Simulation summary

With PBEsol, we obtain for MoCoRh$_5$Ge (#47) a lowest optical phonon at the zone centre (negative if imaginary) of 101.6 cm⁻¹.
With PET-OMat-S (machine-learned potential), we obtain for LiYTe$_2$ (#123) a lowest optical phonon at the zone centre (negative if imaginary) of 43.19 cm⁻¹.
Calculations on Pt4Au2Se3S3 (P3m1) with MACE-MPA-0 (machine-learned potential) yield a lowest optical phonon at the zone centre (negative if imaginary) of 61.44 cm⁻¹.
With MACE-MPA-0 (machine-learned potential), we obtain for AgCd2GaTe4 (Pmn21) a lowest optical phonon at the zone centre (negative if imaginary) of 29.24 cm⁻¹.
With PBEsol, we obtain for LiYS$_2$ (#164) a lowest optical phonon at the zone centre (negative if imaginary) of 112.2 cm⁻¹, a mean electronic relative permittivity of 6.268, a long-wavelength refractive index (mean over directions) of 2.504 and a birefringence (extraordinary less ordinary index) of -0.261.
With PET-OMAD-S (machine-learned potential), we obtain for gallium tantalate (#216) a lowest optical phonon at the zone centre (negative if imaginary) of 13.63 cm⁻¹.
With r²SCAN, we obtain for Cu$_3$Ir$_4$Ge$_2$ (#164) a lowest optical phonon at the zone centre (negative if imaginary) of 80.63 cm⁻¹.
With PBEsol, we obtain for In$_4$P$_2$AsSb (#156) (under 1 GPa) a lowest optical phonon at the zone centre (negative if imaginary) of 27.80 cm⁻¹.
With PBEsol, we obtain for gamma titanium aluminide (-2% uniaxial strain parallel to [001]) a lowest optical phonon at the zone centre (negative if imaginary) of 281.2 cm⁻¹.
Calculations on Hg2GeSiSb4 (I-4) with r²SCAN yield a lowest optical phonon at the zone centre (negative if imaginary) of 22.11 cm⁻¹.
Calculations on gallium nitride with PBEsol yield a lowest optical phonon at the zone centre (negative if imaginary) of 136.4 cm⁻¹, a mean lattice thermal conductivity at 300 K of 222.0 W/(m K), a lattice thermal conductivity across the c axis at 300 K of 222.8 W/(m K), a lattice thermal conductivity along the c axis at 300 K of 220.5 W/(m K) and a mean lattice thermal conductivity at 300 K with a single isotope of each element of 301.8 W/(m K). As measured, GaN (P63mc) has a thermal conductivity of 210 W/(m K) (hexagonal), a thermal conductivity of 2 W/(cm K), or 200 W/(m K) (single crystal, 1e+18 carriers per cm³, in the basal plane, 298 K, n-type, laser flash) and a thermal conductivity of 200 W/(m K) (single crystal, 1e+18 carriers per cm³, along c, 298 K, n-type, laser flash).
With MACE-MPA-0 (machine-learned potential), we obtain for AgSn$_2$ (#166) (remark: doubtful: it relaxed to a cell whose proportions differ from the given one's by over 8%) a lowest optical phonon at the zone centre (negative if imaginary) of 77.33 cm⁻¹.
With HSE06, we obtain for monoclinic zinc tungstate (+1% uniaxial strain parallel to [010]) a lowest optical phonon at the zone centre (negative if imaginary) of 82.14 cm⁻¹.
With PET-OMat-S (machine-learned potential), we obtain for GeSi$_4$C$_5$ (#8) a lowest optical phonon at the zone centre (negative if imaginary) of 162.6 cm⁻¹.
Calculations on MgPtCu$_2$ (#123) with PET-OMat-S (machine-learned potential) yield a lowest optical phonon at the zone centre (negative if imaginary) of 142.8 cm⁻¹.
Calculations on wurtzite AlSb (P63mc) (-2.25% biaxial strain in the (0001) plane) with r²SCAN yield a lowest optical phonon at the zone centre (negative if imaginary) of 50.11 cm⁻¹, a mean lattice thermal conductivity at 300 K of 47.23 W/(m K), a lattice thermal conductivity across the c axis at 300 K of 46.86 W/(m K), a lattice thermal conductivity along the c axis at 300 K of 47.98 W/(m K) and a mean lattice thermal conductivity at 300 K with a single isotope of each element of 48.55 W/(m K). In the lab, unstrained AlSb (cubic, F-43m) shows a thermal conductivity of 0.57 W/(cm K) (300 K). In the lab, unstrained AlSb (zincblende, F-43m) shows a thermal conductivity of 56 W/(m K) (polycrystal, 300 K, large grain) and a thermal conductivity of 0.59 W/(cm K), or 59 W/(m K).